First-principles data

| Compound | Symmetry | System | Theory | Remark | Result |
|---|---|---|---|---|---|
| melt-quenched amorphous O$_{0.625}$Al$_{0.25}$Hf$_{0.125}$ | - | O self-interstitial, site-averaged | DFT-HSE06 | this method missed its lab check; a learned potential made the glass; only 3 of 6 sites gave a value | E$_{vert}$(+1→0) referenced to the valence band maximum 3.39 eV; E$_c$ − E$_{vert}$(+1→0) 2.47 eV |
| Ca2MgO3 | P-3m1 | interstitial Ag | the study of a defect (r2SCAN, against HSE06's band edges, with one trapped carrier's self-interaction removed) | - | E$_f$(defect) at E$_F$ = (E$_V$ + E$_C$)/2 for the most favorable chemical potentials 5.44 eV; formation energy of interstitial Ag at mid-gap, referenced to elemental Ag 5.44 eV |
| La2TiPd3Sb4 | P-4m2 | - | DFT-r2SCAN | - | principal EFG component V$_{zz}$ at the La site 2.74 ×10²¹ V/m²; EFG asymmetry parameter η at the La site 0.21; magnitude of the La quadrupole coupling constant 13.6 MHz; highest zero-field quadrupole resonance frequency of the La nuclei 2.91 MHz; principal EFG component V$_{zz}$ at the Ti site -3.63 ×10²¹ V/m²; EFG asymmetry parameter η at the Ti site 0.00 |
| orthorhombic F2 Mo1 O2 | Pmc2$_1$ | holes | r2SCAN with spin–orbit coupling | - | Seebeck coefficient α for a doping density of 1e+18/cm³ at 300 K 640 uV/K; Seebeck coefficient α for a doping density of 1e+19/cm³ at 300 K 442 uV/K; Seebeck coefficient α for a doping density of 1e+20/cm³ at 300 K 244 uV/K; Seebeck coefficient α for a doping density of 1e+21/cm³ at 300 K 59 uV/K |